First-principles data

formula & symmetry & system & functional & remark & result \\
\hline
RhTi₄N₃ & I4mm, #107 & - & r2SCAN & - & magnetic moment 0.00 μB/atom \\
Ba₃Al₂N₄ & Pnna, #52 & (0 0 1) facet, terminated by 3 Ba over 2 N, from the bulk band edges & r2SCAN & The ionisation energy lies outside the usual range, so it may be wrong & surface ionization energy 1.45 eV \\
Sc3IrCu & Cmcm & - & r2SCAN & - & states at the Fermi level per eV per atom of its element (Sc 3d) 0.72; states at the Fermi level per eV per atom of its element (Ir 5d) 0.23; states at the Fermi level per eV per atom of its element (Cu 3d) 0.14 \\
Cu₂SO₄ & C2/c, #15 & at 300 K & r2SCAN & - & median speed (heat carriers along the best direction) 1.7 km/s \\
MnRhIrGa & F4̄3m, #216 & - & r2SCAN & - & interband ε2 (0.5 eV) 30; interband ε2 (0.75 eV) 30; interband ε2 (1 eV) 27; interband ε2 (1.25 eV) 21; interband ε2 (1.5 eV) 19; interband ε2 (2 eV) 20 \\
HfS3 & P21/m & Cr substituting for S (site 2 of 3), 1 in 24 & r2SCAN & doubtful: the moment doesn't fit the electron count, so bands are partly filled on this k-mesh & net spin moment of the cell 4.667 μB; largest spin moment on one atom 3.593 μB \\
tetragonal CaHCl(001)/orthorhombic NdGaO₃(001) & - & - & r²SCAN+rVV10 with HSE06 band edges & 4f levels left out & valence offset (film less substrate) 1.15 eV; conduction offset (film less substrate) 0.40 eV \\
KOsH2Br8 & P-1 & - & r²SCAN+rVV10 & - & hole mass (at 5° from a) 1.1 m_e; hole mass (at 7° from b) 2.9 m_e \\
Y3CoO6 & Cmc21 & - & r²SCAN+U and HSE06 & - & largest longitudinal e 0.25 C/m²; largest longitudinal d 4.4 pC/N; largest shear d 11.6 pC/N; size of hydrostatic d 1.8 pC/N; largest longitudinal g 33.5 mV m/N; largest thickness coupling k2 0.2 % \\
film of monoclinic ZrSe₃(001) on cubic GaAs(100) & - & - & r²SCAN+rVV10 & - & work of separation 0.275 J/m²; shortest distance across 2.51 Å; interface dipole 0.316 eV \\
HfSeS & P3m1, #156 & - & r²SCAN and r²SCAN+rVV10 & signs depend on the cell's orientation & electrons' part of the Pockels coefficient (r51) -1.10 pm/V; electrons' part of the Pockels coefficient (r22) -2.01 pm/V; electrons' part of the Pockels coefficient (r33) 1.50 pm/V; electrons' part of the Pockels coefficient (r13) -0.56 pm/V \\
MnInCr₂O₆ & P1, #1 & - & r²SCAN+U & - & quadrupole coupling size (In) 155 MHz; highest NQR line (In) 23.9 MHz \\
Cs₂RbWF₆ & Fm3̄m, #225 & - & PBEsol & - & formation energy -2.35 eV/atom \\
Li₄Ta₃NbO₁₂ & R3, #146 & substitutional cobalt on the lithium site (Co_Li), site 3a at 0 0 0.75 & r²SCAN with HSE06 band edges & further charges may be stable & transition level above valence band (+1/0) 3.99 eV; transition level below conduction band (+1/0) 1.19 eV \\
Ti₄SnC₃ & P6₃/mmc, #194 & - & r2SCAN & - & magnetic moment 0.00 μB/atom \\
hexagonal Na₃As(101̄1)/trigonal CaZn₂As₂(101̄1) & - & - & r²SCAN+rVV10 with HSE06 band edges & - & valence offset (film less substrate) -0.557 eV; conduction offset (film less substrate) -1.05 eV \\